Computed values

Q: What does r2SCAN meta-GGA give for tetragonal CaRh$_2$P$_2$(102) (space group No. 139)?
A: The specific surface energy is 0.93 J/m^2.

Q: What does r2SCAN meta-GGA give for Ti2VPd9 (space group P4/mmm)?
A: The maximum integrated spin magnetization within an atomic sphere is 1.83 Bohr magnetons.